First-principles data

a largely disordered PtTl/a-HfO<sub>2</sub> stack, with 4.5 interfacial O atoms per nm² was studied in r2SCAN with HSE06 band edges (remark: a learned potential made the glass; doubtful), where its hole barrier equals 2.275 eV.

Ta2Os6B (space group Fm-3m) was studied in Eliashberg theory (on r2SCAN's linear response, with PBEsol's spin-orbit correction), where its Sommerfeld coefficient γ in r2SCAN, with any correction for spin-orbit coupling equals 10.52 mJ/(mol K²), its superconducting temperature by anisotropic Eliashberg theory in r2SCAN, with any correction for spin-orbit coupling equals 0.2 K, its electron-phonon coupling λ in r2SCAN, with any correction for spin-orbit coupling equals 0.32, its superconducting temperature by isotropic Eliashberg theory in r2SCAN, with any correction for spin-orbit coupling equals 0.0 K, its product of λ and the phonons' mean square energy equals 274 meV² and its logarithmic mean energy of the phonons that couple in r2SCAN, with any correction for spin-orbit coupling equals 18.7 meV.

Ba<sub>2</sub>Cu(AsO<sub>4</sub>)<sub>2</sub> (space group P-1) was studied in r²SCAN, where its electron density of states mass equals 22 m_e, its effective density of conduction states at 300 K equals 2.6e+21 per cm³, its distance to the next conduction band of its spin equals 1.89 eV, its hole mass equals 36 m_e, its hole density of states mass equals 18 m_e and its effective density of valence states at 300 K equals 2e+21 per cm³.

NaZn<sub>3</sub>(H<sub>2</sub>AsO<sub>4</sub>)(AsO<sub>4</sub>)<sub>2</sub> (space group C2/c) was studied in r²SCAN, where its gap slope with pressure equals 34.5 meV/GPa, its calculated gap slope with log volume equals -3.80 eV, its calculated least direct gap slope with log volume equals -3.87 eV and its hydrostatic bulk modulus equals 110 GPa.

Within HSE, TlTmSnBr<sub>6</sub> (space group P312) (remark: 4f levels left out) is found to have a calculated band gap of 3.9 eV.

The (01-12) facet of α-gallium sesquioxide (terminated by O over Ga, from the bulk band edges) was studied in HSE, where its surface electron affinity equals 3.3 eV. In experiments on Ga2O3 (C2/m), the surface electron affinity is 4 eV.

BaNb7O9 (space group P4/mmm) was studied in linear response in r2SCAN, where its electron-phonon coupling λ in r2SCAN equals 0.30.

Within r²SCAN, YHf<sub>3</sub>N<sub>5</sub> (space group R3) is found to have a calculated band gap of 0.9 eV.

Within r²SCAN, SnRuSbO<sub>6</sub> (space group P4<sub>2</sub>nm) is found to have a vibrational free energy (50 K) of 73 meV/atom, a vibrational free energy (100 K) of 72 meV/atom, a vibrational free energy (200 K) of 65 meV/atom, a vibrational free energy (298 K) of 51 meV/atom, a vibrational free energy (600 K) of -26 meV/atom and a vibrational free energy (1000 K) of -184 meV/atom.

orthorhombic zinc tantalate was studied in GW (G₀W₀@r2SCAN), where its calculated band gap equals 5.0 eV. In the lab, ZnTa2O6 (Pbcn) shows a band gap of 4.36 eV.

YBiZrO4Cl2 (space group I4mm) was studied in r2SCAN+rVV10, where its calculated band gap equals 3.4 eV.

Zn<sub>2</sub>ZrO<sub>4</sub> (space group Pbam) was studied in rigid-ion Morse (force field), where its lowest optical phonon at the zone centre (negative if imaginary) equals 61.81 cm⁻¹.

Within r²SCAN, Sc3ZrZn4 (space group P4/mmm) is found to have a mean interband ε2 from 800 to 2500 nm of 18.

Within r²SCAN, HfTi<sub>2</sub>Ni (space group P4/mmm) is found to have a mean Bader basin volume (Hf) of 21.8 Å³, a mean Bader basin volume (Ti) of 12.6 Å³ and a mean Bader basin volume (Ni) of 18.3 Å³.

marcasite chromium diantimonide was studied in r²SCAN, where its field gradient Vzz (Cr) equals -2.64 ×10²¹ V/m², its field gradient's asymmetry (Cr) equals 0.22, its quadrupole coupling size (Cr) equals 9.58 MHz, its highest NQR line (Cr) equals 4.83 MHz, its field gradient Vzz (Sb) equals -28.7 ×10²¹ V/m² and its field gradient's asymmetry (Sb) equals 0.04.

A vacancy on the Mg sublattice (V<sub>Mg</sub>) in SrMgGe (space group Pnma) (optimal growth conditions for forming the defect) was studied in r2SCAN with HSE06 band edges, where its formation energy with Fermi level at valence band top (charge 0) equals 1.26 eV, its formation energy with Fermi level at valence band top (charge -1) equals 1.27 eV and its formation energy with Fermi level at valence band top (charge -2) equals 1.30 eV.

Within PET-OMat-S (machine-learned potential), V2CuAl2Ga (space group I4/mmm) (remark: without LO-TO splitting) is found to have a highest zone-center phonon frequency of 373 cm⁻¹.

The (210) facet of Ga<sub>3</sub>AlP<sub>4</sub> (space group P-43m) (terminated by half a layer of GaAl over 2 P, from the bulk band edges) was studied in r²SCAN, where its surface electron affinity equals 3.6 eV.

Within AM05, BiMn<sub>2</sub>O<sub>5</sub> (space group Pbam) is found to have a spin moment of Mn of 2.91 μB.

Within r²SCAN, Rb<sub>2</sub>Mg<sub>3</sub>ScF<sub>12</sub> (space group R-3m) is found to have a nearest neighbours (Mg–F) of 1.95 Å, a nearest neighbours (Sc–F) of 2.01 Å and a nearest neighbours (Rb–F) of 3.13 Å.

Within r2SCAN+rVV10 with HSE06 band edges, Tm on the Zn site (Tm<sub>Zn</sub>) in CsTmZnSe<sub>3</sub> (space group Cmcm) (remark: further charges may be stable) is found to have a unpaired electrons outside 4f shells (charge +1) of 0.00 and a unpaired electrons outside 4f shells (charge 0) of 1.

K<sub>3</sub>SmDy<sub>2</sub>S<sub>6</sub> (space group C2/m) was studied in r2SCAN+rVV10, where its electron mass (along b) equals 0.49 m_e, its electron mass (along a) equals 0.49 m_e and its electron mass (normal to the ab plane) equals 0.72 m_e.

K<sub>2</sub>NpIr<sub>3</sub>O<sub>12</sub> (space group R-3m) was studied in r²SCAN, where its electrons per atom (filled shells, K 3p) equals 6.0, its band centre from the Fermi level (filled shells, K 3p) equals -13.16 eV, its electrons per atom (filled shells, Np 6d) equals 1.6, its band centre from the Fermi level (filled shells, Np 6d) equals -4.33 eV, its electrons per atom (filled shells, Np 5f) equals 3.6 and its band centre from the Fermi level (filled shells, Np 5f) equals -1.94 eV.

Within r²SCAN, SrLaMg<sub>2</sub>Rh (space group P4/mmm) is found to have a calculated band gap of 0.0 eV.

Ti<sub>2</sub>TaBi (space group P4/mmm) was studied in HSE12s, where its bulk modulus equals 142 GPa.

MgHgBe2Te4 (space group R3m) was studied in GGA-PBEsol, where its mean electron effective mass equals 0.11 electron masses.

Within r2SCAN+U, FeTi<sub>2</sub>O<sub>2</sub>(PO<sub>4</sub>)<sub>2</sub> (space group P2<sub>1</sub>/c) is found to have an elastic constant (C11) of 221 GPa, an elastic constant (C12) of 76.7 GPa, an elastic constant (C13) of 90.5 GPa, an elastic constant (C22) of 143 GPa, an elastic constant (C23) of 61.2 GPa and an elastic constant (C33) of 155 GPa.

pyrochlore sodium metaantimonate was studied in r²SCAN, where its quadrupole coupling size (Sb) equals 10.9 MHz, its highest NQR line (Sb) equals 3.26 MHz, its field gradient Vzz (O) equals 10.0 ×10²¹ V/m², its field gradient's asymmetry (O) equals 0.85, its quadrupole coupling size (O) equals 6.20 MHz and its highest NQR line (O) equals 1.68 MHz.

Ta<sub>2</sub>As (space group Pnnm) was studied in r²SCAN, where its elastic constant (C44) equals 133 GPa, its elastic constant (C55) equals 110 GPa and its elastic constant (C66) equals 84.5 GPa.

Within r²SCAN, Rb3LuSi2O7 (space group P63/mmc) is found to have an energy above hull of 0.0 meV/atom, a cohesive energy of 5.65 eV/atom and a density of 4.87 g/cm³.

Within r²SCAN, palladium(II) metaarsenate (PdAs<sub>2</sub>O<sub>6</sub>) (space group P-31m) is found to have an electrons per atom (filled shells, O 2p) of 4.9 and a band centre from the valence band top (filled shells, O 2p) of -3.77 eV.

VPd<sub>2</sub>Al (space group Fm-3m) (using the VNi<sub>2</sub>Al cell parameters) was studied in GGA-PBEsol, where its lowest optical phonon at the zone centre (negative if imaginary) equals 163.1 cm⁻¹.